cubic Ru3Rh in Pm-3m, #221 by GGA-PBEsol -> vt (polycrystal) 4.183 km s⁻¹, elastic Debye temperature θD 581.0 K